{"compound": "Co7 Ni5", "space_group": "Pmm2, orthorhombic", "method": "r2SCAN with spin–orbit coupling", "magneto-crystalline anisotropy energy E_MCA [meV per magnetic atom]": 0.022, "magnetic hardness parameter √(K/(μ₀M_s²))": 0.43, "BH_max limit [kJ/m³]": 423, "spin-only saturation magnetization μ₀M_s [T]": 1.51}
{"compound": "TaV4Sb4", "space_group": "I4/m", "method": "r2SCAN with spin–orbit coupling", "magneto-crystalline anisotropy energy E_MCA [meV per magnetic atom]": 0.48}